Calculated properties

r2SCAN+rVV10 run on PuBrCl (space group P3m1) finished: E_f = -2.0 eV atom⁻¹
r2SCAN meta-GGA run on Li2(BH4)(NH2) (space group R-3) finished: E_f = -0.5 eV atom⁻¹
r2SCAN+U run on NaCuNiF6 (space group P-31c) finished: E_f = -2.2 eV atom⁻¹
r2SCAN+rVV10 run on Na4Rh2As4H (space group P4/mnc) finished: E_f = -0.5 eV atom⁻¹
r2SCAN meta-GGA run on La3Ga5O12 (space group Ia-3d) finished: E_f = -2.7 eV atom⁻¹
GGA-PBEsol run on CdCrRh4Ga2 (space group P4/mmm) finished: E_f = -0.4 eV atom⁻¹
vdW-DF-cx run on BiInTe (space group P-3m1) finished: E_f = -0.1 eV atom⁻¹
HSE06 hybrid DFT run on HgInSb (space group C2/m) (remark: doubtful: it includes the strain energy of another functional's geometry) finished: E_f = 0.0 eV atom⁻¹
DFT-LDA run on BeLi2Br4 (space group I-42m) (remark: doubtful: it includes the strain energy of another functional's geometry) finished: E_f = -1.6 eV atom⁻¹
r2SCAN meta-GGA run on Au2InBi (space group Pmmn) finished: E_f = -0.2 eV atom⁻¹
r2SCAN+rVV10 run on C18H11IN2O (space group P-1) finished: E_f = 0.0 eV atom⁻¹
r2SCAN meta-GGA run on Bi6AsO12 (space group R-3) finished: E_f = -1.2 eV atom⁻¹
GGA-PBEsol run on FeGe2 (space group I4/mcm) finished: E_f = -0.2 eV atom⁻¹
AM05 run on KCdFBrCl (space group Cm) (remark: doubtful: it includes the strain energy of another functional's geometry) finished: E_f = -1.8 eV atom⁻¹
PET-OMat-S (machine-learned potential) run on Mg2Ni3As (space group R-3m) finished: E_f = -0.4 eV atom⁻¹
DFT-LDA run on Nb2Ag (space group Cmmm) (remark: doubtful: it includes the strain energy of another functional's geometry) finished: E_f = 0.2 eV atom⁻¹